DFT results

With G0W0@r2SCAN, we obtain for LiBS$_{3}$ (No. 62) a calculated minimum direct gap minus fundamental gap from G0W0, excluding exciton binding of 0.20 eV.
Calculations on hafnium ruthenium phosphide (HfRuP) (No. 62) with r2SCAN yield a ΔE$_{f}$ of -1.16 eV/atom.